First-principles data

[LDA] tetragonal lithium oxide LiO (P4_2/mnm), at a pressure of 12 GPa: lowest optical-branch frequency at the BZ center (negative for an imaginary mode) = -133.2 cm-1, average high-frequency dielectric constant = 2.870, static refractive index n(0) averaged over directions = 1.694, signed birefringence (n_ε − n_ω) = -0.188
[r2SCAN] α-GeTe, ε_biax = -2.4% in the (10-10) plane: lowest optical-branch frequency at the BZ center (negative for an imaginary mode) = 74.81 cm-1, lattice thermal conductivity at room temperature, averaged over x, y and z = 3.187 W m-1 K-1, mean phonon thermal conductivity κ_ph at room temperature, excluding phonon-isotope scattering = 3.271 W m-1 K-1 [lab value: unstrained GeTe (R3m): thermal conductivity = 7 W/(m K) (300 K)]
[r2SCAN] Hf4PtPd (P4/mmm), +2.4% uniaxial strain along [001], other dimensions held: lowest optical-branch frequency at the BZ center (negative for an imaginary mode) = 55.57 cm-1
[EAM (force field)] Ta3Mo5 (C2): lowest optical-branch frequency at the BZ center (negative for an imaginary mode) = 96.45 cm-1
[r2SCAN] wurtzite AlN (P63mc): lowest optical-branch frequency at the BZ center (negative for an imaginary mode) = 249.6 cm-1, average high-frequency dielectric constant = 4.201, static refractive index n(0) averaged over directions = 2.050, signed birefringence (n_ε − n_ω) = 0.047 [lab value: electronic permittivity = 4.6, refractive index = 2.2]
[r2SCAN] triclinic Mg6SO3Se2 (P1), at a pressure of 6 GPa: lowest optical-branch frequency at the BZ center (negative for an imaginary mode) = 84.67 cm-1, average high-frequency dielectric constant = 4.260, static refractive index n(0) averaged over directions = 2.064
[LDA] trigonal intermetallic CuAuInSn2 (P3m1): lowest optical-branch frequency at the BZ center (negative for an imaginary mode) = 61.15 cm-1
[PBEsol] rhombohedral yttrium scandium nitride Y2Sc3N5 (R3m): lowest optical-branch frequency at the BZ center (negative for an imaginary mode) = 44.65 cm-1, average high-frequency dielectric constant = 6.822, static refractive index n(0) averaged over directions = 2.612, signed birefringence (n_ε − n_ω) = -0.021
[PET-OMat-S (machine-learned potential)] BaRhAl2 (R-3m): lowest optical-branch frequency at the BZ center (negative for an imaginary mode) = 64.38 cm-1
[PBEsol] hexagonal Mn2CSb (P6_3/mmc): lowest optical-branch frequency at the BZ center (negative for an imaginary mode) = 26.07 cm-1
[r2SCAN] RbKAuAs (P21/m), -2.25% biaxial strain in the (010) plane, other dimensions held: lowest optical-branch frequency at the BZ center (negative for an imaginary mode) = 43.62 cm-1
[PBEsol] tetragonal potassium lithium zinc telluride KLiZnTe2 (I-4m2): lowest optical-branch frequency at the BZ center (negative for an imaginary mode) = 71.06 cm-1, average high-frequency dielectric constant = 6.399, static refractive index n(0) averaged over directions = 2.530
[PBEsol] monoclinic InAl6Sb3As4 (C2/m), at a pressure of 8 GPa: lowest optical-branch frequency at the BZ center (negative for an imaginary mode) = 49.29 cm-1
[PBEsol] tetragonal magnesium mercury beryllium sulfide MgHg2Be2S5 (I-4m2): lowest optical-branch frequency at the BZ center (negative for an imaginary mode) = 21.36 cm-1
[PBEsol] monoclinic Ca2CrSbO6 (C2/m): lowest optical-branch frequency at the BZ center (negative for an imaginary mode) = 95.59 cm-1
[PBEsol] RhCu7 (Fm-3m): lowest optical-branch frequency at the BZ center (negative for an imaginary mode) = 109.2 cm-1, electron-phonon interaction constant lambda = 0.143, conduction-electron mean free path at room temperature = 17.47 nm
[PBEsol] TiGe (P63/mmc): lowest optical-branch frequency at the BZ center (negative for an imaginary mode) = 156.7 cm-1
[r2SCAN] hexagonal intermetallic Sc2Sn (P6_3/mmc): lowest optical-branch frequency at the BZ center (negative for an imaginary mode) = 82.89 cm-1
[MACE-MPA-0 (machine-learned potential)] trigonal titanium cobalt iridium silicide Ti3CoIr2Si3 (P3m1): lowest optical-branch frequency at the BZ center (negative for an imaginary mode) = 22.19 cm-1
[r2SCAN] ZnSc2SeS3 (Cm), on the lattice of ZnGa2SeS3: lowest optical-branch frequency at the BZ center (negative for an imaginary mode) = 62.71 cm-1, average high-frequency dielectric constant = 6.127, static refractive index n(0) averaged over directions = 2.475
[GFN1-xTB (tight binding)] tetragonal In3BP4 (P-4m2): lowest optical-branch frequency at the BZ center (negative for an imaginary mode) = 34.46 cm-1
[SevenNet-0 (machine-learned potential)] HfPd6Zn (P4/mmm), -0.75% biaxial strain in the (001) plane: lowest optical-branch frequency at the BZ center (negative for an imaginary mode) = 76.61 cm-1
[r2SCAN] monoclinic yttrium hafnium zirconium arsenide Y4Hf3ZrAs4 (C2/m): lowest optical-branch frequency at the BZ center (negative for an imaginary mode) = 13.26 cm-1
[rVV10] orthorhombic PbH3F (Pnma): lowest optical-branch frequency at the BZ center (negative for an imaginary mode) = 21.35 cm-1